Calculated properties

[DFT (r2SCAN)] Mg4Ag2Ga [R-3m]: imaginary part of the interband dielectric function at 0.5 eV = 95, imaginary part of the interband dielectric function at 0.75 eV = 73, imaginary part of the interband dielectric function at 1 eV = 42, imaginary part of the interband dielectric function at 1.25 eV = 28, imaginary part of the interband dielectric function at 1.5 eV = 26, imaginary part of the interband dielectric function at 2 eV = 20
[DFT (r2SCAN)] Sr3PdCu intermetallic [P21/m]: imaginary part of the interband dielectric function at 3 eV = 5.6, imaginary part of the interband dielectric function at 5 eV = 2.6
[DFT (r2SCAN)] TiNi4Rh intermetallic [F-43m]: imaginary part of the interband dielectric function at 0.5 eV = 103, imaginary part of the interband dielectric function at 0.75 eV = 104, imaginary part of the interband dielectric function at 1 eV = 62, imaginary part of the interband dielectric function at 1.25 eV = 44, imaginary part of the interband dielectric function at 1.5 eV = 41, imaginary part of the interband dielectric function at 2 eV = 33
[DFT (r2SCAN)] tetragonal erbium disilicide: imaginary part of the interband dielectric function at 3 eV = 13, imaginary part of the interband dielectric function at 5 eV = 9.7
[DFT (r2SCAN)] HfNi5Si (hafnium nickel silicide) [P4/mmm]: imaginary part of the interband dielectric function at 0.5 eV = 15, imaginary part of the interband dielectric function at 0.75 eV = 19, imaginary part of the interband dielectric function at 1 eV = 27, imaginary part of the interband dielectric function at 1.25 eV = 36, imaginary part of the interband dielectric function at 1.5 eV = 42, imaginary part of the interband dielectric function at 2 eV = 34
[DFT (r2SCAN)] Ba2Zn3Sn intermetallic [Fmmm]: imaginary part of the interband dielectric function at 0.5 eV = 63, imaginary part of the interband dielectric function at 0.75 eV = 46, imaginary part of the interband dielectric function at 1 eV = 29, imaginary part of the interband dielectric function at 1.25 eV = 23, imaginary part of the interband dielectric function at 1.5 eV = 17, imaginary part of the interband dielectric function at 2 eV = 8.5
[DFT (r2SCAN)] MgGa2Sn [P4/mmm]: imaginary part of the interband dielectric function at 0.5 eV = 160, imaginary part of the interband dielectric function at 0.75 eV = 64, imaginary part of the interband dielectric function at 1 eV = 68, imaginary part of the interband dielectric function at 1.25 eV = 48, imaginary part of the interband dielectric function at 1.5 eV = 33, imaginary part of the interband dielectric function at 2 eV = 18
[r2SCAN+rVV10] PtIn6Bi2 intermetallic [P-62m]: imaginary part of the interband dielectric function at 0.5 eV = 104, imaginary part of the interband dielectric function at 0.75 eV = 72, imaginary part of the interband dielectric function at 1 eV = 66, imaginary part of the interband dielectric function at 1.25 eV = 63, imaginary part of the interband dielectric function at 1.5 eV = 47, imaginary part of the interband dielectric function at 2 eV = 30
[DFT (r2SCAN)] Sr2Pd3Sb (strontium palladium antimonide) [R-3m]: imaginary part of the interband dielectric function at 3 eV = 6.4, imaginary part of the interband dielectric function at 5 eV = 5.5
[DFT (r2SCAN)] Y6Pd5Zn intermetallic [Cmmm]: imaginary part of the interband dielectric function at 3 eV = 5.5, imaginary part of the interband dielectric function at 5 eV = 11
[DFT (r2SCAN)] LaScCo4B4 (lanthanum scandium cobalt boride) [P4/mmm]: imaginary part of the interband dielectric function at 3 eV = 13, imaginary part of the interband dielectric function at 5 eV = 8.1
[DFT (r2SCAN)] Sc3RhPt2Ga3 intermetallic [P-62m]: imaginary part of the interband dielectric function at 0.5 eV = 51, imaginary part of the interband dielectric function at 0.75 eV = 42, imaginary part of the interband dielectric function at 1 eV = 26, imaginary part of the interband dielectric function at 1.25 eV = 27, imaginary part of the interband dielectric function at 1.5 eV = 19, imaginary part of the interband dielectric function at 2 eV = 18
[DFT (r2SCAN)] SrPdSn6 intermetallic [Amm2]: imaginary part of the interband dielectric function at 3 eV = 12, imaginary part of the interband dielectric function at 5 eV = 5.3
[DFT (r2SCAN)] Ta2V3Si (tantalum vanadium silicide) [R-3m]: imaginary part of the interband dielectric function at 0.5 eV = 125, imaginary part of the interband dielectric function at 0.75 eV = 67, imaginary part of the interband dielectric function at 1 eV = 34, imaginary part of the interband dielectric function at 1.25 eV = 32, imaginary part of the interband dielectric function at 1.5 eV = 30, imaginary part of the interband dielectric function at 2 eV = 29
[DFT (r2SCAN)] Ti3VIn2 intermetallic [P-3m1]: imaginary part of the interband dielectric function at 3 eV = 17, imaginary part of the interband dielectric function at 5 eV = 8.1
[DFT (r2SCAN)] HfTiFeCo intermetallic [F-43m]: imaginary part of the interband dielectric function at 0.5 eV = 34, imaginary part of the interband dielectric function at 0.75 eV = 14, imaginary part of the interband dielectric function at 1 eV = 16, imaginary part of the interband dielectric function at 1.25 eV = 16, imaginary part of the interband dielectric function at 1.5 eV = 19, imaginary part of the interband dielectric function at 2 eV = 23
[DFT (r2SCAN)] Au8Ga2Si (gold gallium silicide) [C2/m]: imaginary part of the interband dielectric function at 0.5 eV = 110, imaginary part of the interband dielectric function at 0.75 eV = 71, imaginary part of the interband dielectric function at 1 eV = 58, imaginary part of the interband dielectric function at 1.25 eV = 42, imaginary part of the interband dielectric function at 1.5 eV = 38, imaginary part of the interband dielectric function at 2 eV = 22
[DFT (r2SCAN)] Fe4Ir2InSi (iron iridium indium silicide) [P-4m2]: imaginary part of the interband dielectric function at 3 eV = 14, imaginary part of the interband dielectric function at 5 eV = 8.7
[DFT (r2SCAN)] Ca2Ag2Sn3 [Cmcm]: imaginary part of the interband dielectric function at 0.5 eV = 20, imaginary part of the interband dielectric function at 0.75 eV = 15, imaginary part of the interband dielectric function at 1 eV = 12, imaginary part of the interband dielectric function at 1.25 eV = 13, imaginary part of the interband dielectric function at 1.5 eV = 12, imaginary part of the interband dielectric function at 2 eV = 21
[DFT (r2SCAN)] CeOs2B2 (cerium osmium boride) [Fddd]: imaginary part of the interband dielectric function at 0.5 eV = 24, imaginary part of the interband dielectric function at 0.75 eV = 26, imaginary part of the interband dielectric function at 1 eV = 27, imaginary part of the interband dielectric function at 1.25 eV = 26, imaginary part of the interband dielectric function at 1.5 eV = 26, imaginary part of the interband dielectric function at 2 eV = 21
[DFT (r2SCAN)] Pt6CuAl intermetallic [P4/mmm]: imaginary part of the interband dielectric function at 0.5 eV = 65, imaginary part of the interband dielectric function at 0.75 eV = 47, imaginary part of the interband dielectric function at 1 eV = 45, imaginary part of the interband dielectric function at 1.25 eV = 30, imaginary part of the interband dielectric function at 1.5 eV = 29, imaginary part of the interband dielectric function at 2 eV = 25
[DFT (r2SCAN)] CaMg4Pt2 intermetallic [P42/mnm]: imaginary part of the interband dielectric function at 3 eV = 6.7, imaginary part of the interband dielectric function at 5 eV = 3.2
[DFT (r2SCAN)] Ni9SnSi2 (nickel tin silicide) [P4/mmm]: imaginary part of the interband dielectric function at 0.5 eV = 27, imaginary part of the interband dielectric function at 0.75 eV = 55, imaginary part of the interband dielectric function at 1 eV = 83, imaginary part of the interband dielectric function at 1.25 eV = 68, imaginary part of the interband dielectric function at 1.5 eV = 49, imaginary part of the interband dielectric function at 2 eV = 25
[DFT (r2SCAN)] La8Zn2Sn [C2/m]: imaginary part of the interband dielectric function at 0.5 eV = 95, imaginary part of the interband dielectric function at 0.75 eV = 67, imaginary part of the interband dielectric function at 1 eV = 50, imaginary part of the interband dielectric function at 1.25 eV = 42, imaginary part of the interband dielectric function at 1.5 eV = 33, imaginary part of the interband dielectric function at 2 eV = 21
[DFT (r2SCAN)] TmRhIn intermetallic [P-62m]: imaginary part of the interband dielectric function at 0.5 eV = 100, imaginary part of the interband dielectric function at 0.75 eV = 72, imaginary part of the interband dielectric function at 1 eV = 38, imaginary part of the interband dielectric function at 1.25 eV = 28, imaginary part of the interband dielectric function at 1.5 eV = 18, imaginary part of the interband dielectric function at 2 eV = 12
[DFT (r2SCAN)] Zn7In6 intermetallic [R-3m]: imaginary part of the interband dielectric function at 3 eV = 8.1, imaginary part of the interband dielectric function at 5 eV = 1.5
[DFT (r2SCAN)] Heusler Ru2MnGa [Fm-3m]: imaginary part of the interband dielectric function at 0.5 eV = 33, imaginary part of the interband dielectric function at 0.75 eV = 52, imaginary part of the interband dielectric function at 1 eV = 52, imaginary part of the interband dielectric function at 1.25 eV = 45, imaginary part of the interband dielectric function at 1.5 eV = 38, imaginary part of the interband dielectric function at 2 eV = 29
[DFT (r2SCAN)] Y3AgIn3Ge2 (yttrium silver indium germanide) [P-62m]: imaginary part of the interband dielectric function at 3 eV = 16, imaginary part of the interband dielectric function at 5 eV = 5.9
[DFT (r2SCAN)] CaLaNiPd intermetallic [Amm2]: imaginary part of the interband dielectric function at 0.5 eV = 47, imaginary part of the interband dielectric function at 0.75 eV = 31, imaginary part of the interband dielectric function at 1 eV = 28, imaginary part of the interband dielectric function at 1.25 eV = 24, imaginary part of the interband dielectric function at 1.5 eV = 20, imaginary part of the interband dielectric function at 2 eV = 17
[DFT (r2SCAN)] ordered Sr0.5Ca0.5PtSn2 [Amm2]: imaginary part of the interband dielectric function at 3 eV = 14, imaginary part of the interband dielectric function at 5 eV = 6.5
[DFT (r2SCAN)] Ti3CO2 [Fddd]: imaginary part of the interband dielectric function at 3 eV = 3.8, imaginary part of the interband dielectric function at 5 eV = 5.2
[DFT (r2SCAN)] Pd14SnTe (palladium tin telluride) [P4/mmm]: imaginary part of the interband dielectric function at 0.5 eV = 129, imaginary part of the interband dielectric function at 0.75 eV = 63, imaginary part of the interband dielectric function at 1 eV = 41, imaginary part of the interband dielectric function at 1.25 eV = 35, imaginary part of the interband dielectric function at 1.5 eV = 25, imaginary part of the interband dielectric function at 2 eV = 19